KNa4I5 [R-3m] by DFT-HSE06 → softest optical mode frequency at q = 0 (negative if unstable) 27.11 cm^-1
NbO [Pm-3m], under uniaxial strain of +1% in the [111] direction by PET-OMat-S (machine-learned potential) → softest optical mode frequency at q = 0 (negative if unstable) 128.2 cm^-1
Nb4Ru [I4/m] by DFT-r2SCAN → softest optical mode frequency at q = 0 (negative if unstable) 136.5 cm^-1
InScAl2Sb4 [I-4], using the InGaAl2Sb4 cell parameters by DFT-r2SCAN → softest optical mode frequency at q = 0 (negative if unstable) 39.95 cm^-1